DFT results

Within DFT (r2SCAN), M'-LuTaO4 (P2/c) is found to have a lowest optical phonon frequency at Γ (imaginary shown as negative) of 93.31 cm⁻¹, an orientation-averaged phonon thermal conductivity at 300 K of 4.784 W/m·K and an average lattice thermal conductivity of the isotopically pure crystal at 300 K of 4.787 W/m·K. Cu₆WTi₂ (P6/mmm) was studied in EAM (force field), where its lowest optical phonon frequency at Γ (imaginary shown as negative) equals -46.17 cm⁻¹. Within hybrid DFT (HSE06), RaCd2P2 (P-3m1) is found to have a lowest optical phonon frequency at Γ (imaginary shown as negative) of 68.54 cm⁻¹. Within hybrid DFT (HSE06), double perovskite cesium sodium indium chloride is found to have a lowest optical phonon frequency at Γ (imaginary shown as negative) of 29.75 cm⁻¹. PbAg₂SrCl₆ (R3̄) (uniaxial [11̄00] strain of -1.5%) was studied in DFT (PBEsol), where its lowest optical phonon frequency at Γ (imaginary shown as negative) equals 35.37 cm⁻¹. AlIrMnTa (F4̄3m) (uniaxially strained by +1.5% along [111], zero transverse strain) was studied in DFT (PBEsol), where its lowest optical phonon frequency at Γ (imaginary shown as negative) equals 163.0 cm⁻¹. Within DFT-LDA, Sn₂TiO₆ (P3̄1m) is found to have a lowest optical phonon frequency at Γ (imaginary shown as negative) of 74.29 cm⁻¹, a mean high-frequency relative permittivity of 5.748, a n∞ (orientational average) of 2.398 and a birefringence Δn (ne − no) of -0.004. BiTeH (P1̄) was studied in DFT-LDA, where its lowest optical phonon frequency at Γ (imaginary shown as negative) equals 17.95 cm⁻¹. Within DFT (r2SCAN), Ir2CoAl3 (P4/mmm) is found to have a lowest optical phonon frequency at Γ (imaginary shown as negative) of 101.7 cm⁻¹. Within hybrid DFT (HSE06), titanium arsenide (P6̄m2) is found to have a lowest optical phonon frequency at Γ (imaginary shown as negative) of 255.1 cm⁻¹. URhGa5 (P4/mmm) (+2.4% uniaxial strain along [100]) was studied in DFT (PBEsol), where its lowest optical phonon frequency at Γ (imaginary shown as negative) equals 95.96 cm⁻¹. Within PET-MAD-S 1.6 (machine-learned potential), AlTa₂C MAX phase (biaxially strained by -2% in the (112̄0) plane) is found to have a lowest optical phonon frequency at Γ (imaginary shown as negative) of 62.02 cm⁻¹. InAg₂BSe₄ (I4̄) was studied in DFT (PBEsol), where its lowest optical phonon frequency at Γ (imaginary shown as negative) equals 18.33 cm⁻¹. AlFe₈ (I4/mmm) was studied in DFT (PBEsol), where its lowest optical phonon frequency at Γ (imaginary shown as negative) equals 125.9 cm⁻¹. NiPdO₂ (R3̄m) ((0001) biaxial strain, ε∥ = +1%, ε⊥ = 0) was studied in DFT (PBEsol), where its lowest optical phonon frequency at Γ (imaginary shown as negative) equals 147.8 cm⁻¹. Pd7Cd (Fm-3m) (-2.4% uniaxial strain along [110]) was studied in MACE-MPA-0 (machine-learned potential), where its lowest optical phonon frequency at Γ (imaginary shown as negative) equals 83.16 cm⁻¹. Within DFT (r2SCAN), BiIn₄Sb₃ (P4̄3m) (uniaxial [001] strain of +1.6%) is found to have a lowest optical phonon frequency at Γ (imaginary shown as negative) of 33.85 cm⁻¹. Within DFT (r2SCAN), Zn₄Hg₂TeSSe₄ (C2) ([100], [010] shear strain component = +1.2%) is found to have a lowest optical phonon frequency at Γ (imaginary shown as negative) of 20.66 cm⁻¹. Within hybrid DFT (HSE06), Cd5SeTe4 (R3m) (-3% biaxial strain in the (0001) plane) is found to have a lowest optical phonon frequency at Γ (imaginary shown as negative) of 21.32 cm⁻¹. MnSr₂O₃ (Immm) (uniaxial [010] strain of -0.5%) was studied in rigid-ion Morse (force field) (remark: doubtful: it relaxed to a cell whose proportions differ from the given one's by over 8%), where its lowest optical phonon frequency at Γ (imaginary shown as negative) equals -69.91 cm⁻¹. Within DFT (PBEsol), Mg₂Sr₂SiGe (P4mm) (uniaxially strained by -2.25% along [110], zero transverse strain) is found to have a lowest optical phonon frequency at Γ (imaginary shown as negative) of 95.49 cm⁻¹. Within r2SCAN+D3(BJ), NbBiBa₂O₆ (C2/m) (uniaxial [001] strain of +1.6%) is found to have a lowest optical phonon frequency at Γ (imaginary shown as negative) of 33.26 cm⁻¹, a mean high-frequency relative permittivity of 5.490 and a n∞ (orientational average) of 2.343. Within DFT (PBEsol), TaLaBa₂O₆ (R3̄) (biaxially strained by -2.4% in the (101̄0) plane) is found to have a lowest optical phonon frequency at Γ (imaginary shown as negative) of 78.18 cm⁻¹. CuCdAlS3 (Cm) (-2% biaxial strain in the (001) plane) was studied in hybrid DFT (HSE06), where its lowest optical phonon frequency at Γ (imaginary shown as negative) equals 58.94 cm⁻¹. Cu₂Pt₂Ba (I4/mmm) was studied in SevenNet-0 (machine-learned potential), where its lowest optical phonon frequency at Γ (imaginary shown as negative) equals 14.21 cm⁻¹. Cd2Hg2ZnS5 (R3m) (+1.5% biaxial strain in the (0001) plane, other dimensions held) was studied in Stillinger-Weber (force field), where its lowest optical phonon frequency at Γ (imaginary shown as negative) equals 38.09 cm⁻¹. Within PET-MAD-S 1.6 (machine-learned potential), Hg₂CdMgTe₄ (Pm) is found to have a lowest optical phonon frequency at Γ (imaginary shown as negative) of 20.67 cm⁻¹. Pt5Au (P4/mmm) (at 5 GPa) was studied in PET-OMAD-S (machine-learned potential), where its lowest optical phonon frequency at Γ (imaginary shown as negative) equals 45.91 cm⁻¹. Ga₂In₃P₂As₃ (R3m) was studied in DFT (PBEsol), where its lowest optical phonon frequency at Γ (imaginary shown as negative) equals 34.65 cm⁻¹. Ti4Fe (I4/m) (at 6 GPa) was studied in EAM (force field), where its lowest optical phonon frequency at Γ (imaginary shown as negative) equals 151.8 cm⁻¹. cinnabar cadmium telluride (P3₁21) (biaxially strained by +1.2% in the (101̄0) plane) was studied in DFT (PBEsol), where its lowest optical phonon frequency at Γ (imaginary shown as negative) equals 11.60 cm⁻¹. Mg4Zn3HgAs4 (P1) was studied in DFT (PBEsol), where its lowest optical phonon frequency at Γ (imaginary shown as negative) equals 34.43 cm⁻¹.